Crystal  Theory  Remark  Static dielectric constant ε_0
amorphous indium tin tungsten silicon oxide (Sn/(In+Sn+W+Si) = 0.19, W/(In+Sn+W+Si) = 0.14, Si/(In+Sn+W+Si) = 0.09)  r2SCAN meta-GGA  a learned potential made the glass  14.731
amorphous Ga94In6 oxide  r2SCAN meta-GGA  a learned potential made the glass  10.902